Calculations on Al$_3$O$_6$Sc (space group R3) with r2SCAN meta-GGA yield a cell volume V (hexagonal axes, 30 atoms) of 276.2 Å³. Calculations on Hf$_3$Pd$_4$Si$_4$ (space group Immm) with MACE-MPA-0 (machine-learned potential) yield a conventional cell volume (Z = 2) of 352.2 Å³. With GGA-PBEsol, we obtain for Mo4RuPt2Ni (space group Amm2) a volume of the conventional unit cell (Z = 2) of 228.8 Å³. Calculations on TmCuIn (space group P-62m) with r2SCAN meta-GGA yield a unit cell volume (Z = 3) of 180.7 Å³ and a volume per atom of 20.08 Å³. Calculations on Br$_9$Cs$_3$Sb$_2$ (space group P$\bar{3}$m1) with r2SCAN+rVV10 yield a unit-cell volume (Z = 1) of 512.8 Å³. Calculations on Br$_2$I$_4$NbRb$_2$ (space group C2/m) with r2SCAN+rVV10 yield a volume of the conventional unit cell (Z = 2) of 677.2 Å³. With GGA-PBE, we obtain for AgPt (space group P4/mmm) a unit cell volume (2 atoms) of 33.10 Å³ and a volume per atom of 16.55 Å³. With r2SCAN+U, we obtain for CoNiO$_5$V (space group C2/c) a volume of the unit cell of 375.4 Å³ and a number of formula units Z of 4.